First-principles data

MgAg₂SiPo₄ in I4̄ (temperature: 300) was studied in Boltzmann equation in PET-MAD, on a structure that the potential relaxed and DFT didn't, where its relative coherence contribution to the lattice thermal conductivity at 300 K (BTE, machine-learned potential) equals 3.82 %, its fraction of the scattering of heat-carrying phonons arising from four-phonon (4ph) processes at 300 K in a Boltzmann transport calculation with a machine learning interatomic potential (MLIP) equals 22.4 %, its phonon mean free path at which the normalized cumulative κL reaches 0.5 (BTE with an MLFF, T = 300 K) equals 52.8 nm, its 300 K lattice thermal conductivity (LTC) along a from the Peierls–Boltzmann equation using a machine-learned potential equals 1.23 W/(m·K), its κ_lat along the b axis at 300 K from the phonon Boltzmann equation with a machine-learned potential equals 1.23 W/(m·K) and its c-axis lattice thermal conductivity at 300 K from the Boltzmann transport equation with a machine-learned potential equals 1.31 W/(m·K).